DFT results

According to r²SCANh, LiScSSe (Cc, monoclinic) has a volume of the unit cell (Z = 4) of 393.4 Å³.
According to PET-MAD-S 1.6 (machine-learned potential), Mg2BeCd3Se6 (P3m1, trigonal) has a unit-cell volume of 313.1 Å³, a number of atoms in the cell of 12 and a volume per atom of 26.09 Å³.
According to PET-OMAD-S (machine-learned potential), ScAg5 (P-62m, hexagonal) has a unit cell volume of 103.3 Å³, a number of atoms in the cell of 6 and a volume per atom of 17.21 Å³.
According to r²SCAN+rVV10, bismuth sesquioxide (Pnma, orthorhombic) has a cell volume of 340.2 Å³, a number of formula units Z of 4 and a volume per atom of 17.01 Å³.